Simulation summary

C<sub>12</sub>H<sub>10</sub>Br<sub>2</sub>O<sub>6</sub> in No. 14 by r²SCAN+rVV10 => formation energy -0.3 eV per atom
CrTi<sub>3</sub>Te<sub>6</sub> in No. 148 by DFT-r2SCAN => net magnetic moment 0.6 μB per atom